r2SCAN run on Y3Ga11 (space group Immm) (remark: metallic, and in good metals electrons carry most of the heat) finished: bulk over shear modulus = 2.45, longitudinal sound speed = 4.27 km/s, transverse sound speed = 2.19 km/s, mean sound speed = 2.46 km/s, Debye temperature = 275 K, minimum lattice thermal conductivity = 0.68 W/(m K)
r2SCAN run on TaMoFe4 (space group F-43m) (remark: metallic, and in good metals electrons carry most of the heat) finished: bulk over shear modulus = 1.80, longitudinal sound speed = 5.82 km/s, transverse sound speed = 3.29 km/s, mean sound speed = 3.66 km/s, Debye temperature = 460 K, minimum lattice thermal conductivity = 1.2 W/(m K)
r2SCAN run on YMg10Ag2 (space group Fmmm) (remark: metallic, and in good metals electrons carry most of the heat) finished: bulk over shear modulus = 1.66, longitudinal sound speed = 5.23 km/s, transverse sound speed = 3.02 km/s, mean sound speed = 3.36 km/s, Debye temperature = 356 K, minimum lattice thermal conductivity = 0.80 W/(m K)
r2SCAN run on La₂MnIr₄As₃ (space group P4̄m2) (remark: metallic, and in good metals electrons carry most of the heat) finished: bulk over shear modulus = 2.35, longitudinal sound speed = 4.61 km/s, transverse sound speed = 2.40 km/s, mean sound speed = 2.69 km/s, Debye temperature = 303 K, minimum lattice thermal conductivity = 0.75 W/(m K)
r2SCAN run on Lu₂Te₄O₁₁ (space group C2/c) finished: bulk over shear modulus = 1.51, longitudinal sound speed = 4.16 km/s, transverse sound speed = 2.47 km/s, mean sound speed = 2.73 km/s, Debye temperature = 337 K, minimum lattice thermal conductivity = 0.87 W/(m K)
r2SCAN run on Sr2AuZn (space group P21/m) (remark: metallic, and in good metals electrons carry most of the heat) finished: bulk over shear modulus = 2.49, longitudinal sound speed = 2.92 km/s, transverse sound speed = 1.49 km/s, mean sound speed = 1.67 km/s, Debye temperature = 159 K, minimum lattice thermal conductivity = 0.34 W/(m K)
r2SCAN run on La₂In₃Sn₃ (space group Pmmm) (remark: metallic, and in good metals electrons carry most of the heat) finished: bulk over shear modulus = 2.13, longitudinal sound speed = 3.54 km/s, transverse sound speed = 1.90 km/s, mean sound speed = 2.13 km/s, Debye temperature = 210 K, minimum lattice thermal conductivity = 0.45 W/(m K)
r2SCAN run on SrPd(SO₄)₂ (space group R3̄) finished: bulk over shear modulus = 1.91, longitudinal sound speed = 5.12 km/s, transverse sound speed = 2.84 km/s, mean sound speed = 3.16 km/s, Debye temperature = 409 K, minimum lattice thermal conductivity = 1.1 W/(m K)
r2SCAN run on Sr₂CaAg₂ (space group P4/mbm) (remark: metallic, and in good metals electrons carry most of the heat) finished: bulk over shear modulus = 2.24, longitudinal sound speed = 3.22 km/s, transverse sound speed = 1.70 km/s, mean sound speed = 1.90 km/s, Debye temperature = 177 K, minimum lattice thermal conductivity = 0.36 W/(m K)
r2SCAN+U run on AgV2(P2O7)2 (space group P-1) finished: bulk over shear modulus = 1.96, longitudinal sound speed = 6.11 km/s, transverse sound speed = 3.37 km/s, mean sound speed = 3.75 km/s, Debye temperature = 485 K, minimum lattice thermal conductivity = 1.3 W/(m K)
r2SCAN+U+rVV10 run on CoW₂Cl₁₀ (space group Cc) finished: bulk over shear modulus = 1.80, longitudinal sound speed = 2.72 km/s, transverse sound speed = 1.53 km/s, mean sound speed = 1.71 km/s, Debye temperature = 175 K, minimum lattice thermal conductivity = 0.38 W/(m K)
r2SCAN run on TaW2Mo (space group Immm) (remark: metallic, and in good metals electrons carry most of the heat) finished: bulk over shear modulus = 2.21, longitudinal sound speed = 5.23 km/s, transverse sound speed = 2.78 km/s, mean sound speed = 3.10 km/s, Debye temperature = 365 K, minimum lattice thermal conductivity = 0.93 W/(m K)